{"formula": "V5P2N", "sg": "Pbam", "xc": "r2SCAN meta-GGA", "unit cell volume (16 atoms) [Å³]": 182.9}
{"formula": "Ca3Ni6SiB2", "sg": "R-3m", "xc": "r2SCAN meta-GGA", "unit cell volume (hexagonal axes) [Å³]": 480.2, "number of atoms in the cell": 36}
{"formula": "C4Br2F6Te", "sg": "C2/c", "xc": "r²SCAN+D4", "unit cell volume (Z = 4) [Å³]": 958.3}
{"formula": "BiCr2FeO6", "sg": "R3", "xc": "PBE+U", "unit cell volume (hexagonal axes) [Å³]": 349.5, "number of formula units Z": 3}
{"formula": "Ti", "sg": "Fm-3m", "xc": "EAM (force field)", "unit cell volume (4 atoms) [Å³]": 71.39}
{"formula": "Zn2SeS", "sg": "Pca21", "xc": "r²SCAN+rVV10", "unit cell volume [Å³]": 666.6, "number of formula units Z": 8}
{"formula": "SnTiO2Se", "sg": "Pmm2", "xc": "GGA-PBEsol", "unit cell volume [Å³]": 86.13, "number of atoms in the cell": 5}
{"formula": "InAlN2", "sg": "Pmn21", "xc": "GGA-PBE", "unit cell volume [Å³]": 105.5, "number of formula units Z": 2, "volume per atom [Å³]": 13.18}
{"formula": "wurtzite AlN", "xc": "PET-MAD-S 1.6 (machine-learned potential)", "unit cell volume (4 atoms) [Å³]": 41.62}
{"formula": "Na2CoH5", "sg": "I4mm", "xc": "r2SCAN meta-GGA", "unit cell volume (Z = 2) [Å³]": 169.4}
{"formula": "TaNbCo4B4", "sg": "Cmmm", "xc": "PET-OMat-S (machine-learned potential)", "unit cell volume [Å³]": 193.6, "number of formula units Z": 2}
{"formula": "Sn3O2F2", "sg": "Cmc21", "xc": "r²SCAN+rVV10", "unit cell volume (Z = 4) [Å³]": 483.0, "volume per atom [Å³]": 17.25}
{"formula": "YbPdIn2", "sg": "Cmcm", "xc": "r2SCAN meta-GGA", "unit cell volume [Å³]": 356.6, "number of atoms in the cell": 16}
{"formula": "Ag2ZnSnS4", "sg": "C2221", "xc": "r2SCAN meta-GGA", "unit cell volume [Å³]": 770.2, "number of atoms in the cell": 32}
{"formula": "CuMgPuSe3", "sg": "P21/m", "xc": "r2SCAN meta-GGA", "unit cell volume [Å³]": 266.5, "number of formula units Z": 2}
{"formula": "Ca6MnAl(BO3)6", "sg": "P-1", "xc": "r²SCAN+U", "unit cell volume (32 atoms) [Å³]": 334.7}